First-principles data

Crystal	Symmetry	Theory	Elastic shear modulus [GPa]	Tensile modulus [GPa]	Poisson coefficient	Density [g/cm^3]	Inverse volume compressibility [GPa]	A<sub>U</sub>
Ba<sub>6</sub>F<sub>34</sub>Mg<sub>11</sub>	P-1	r2SCAN	37.8	95.5	0.26	4.30	66.6	0.24